Simulation summary

PET-OMat-S (machine-learned potential) predicts that tetragonal Cd1 Ge1 Rb2 Se4 (I-42m, #121) has a unit-cell volume (16 atoms) of 502.6 Å³ and a volume per atom of 31.41 Å³.

HSE06 hybrid DFT gives trigonal Hg2 Mg4 S3 Se3 (P3m1, #156) a cell volume V of 306.2 Å³, a number of atoms in the cell of 12 and a volume per atom of 25.52 Å³.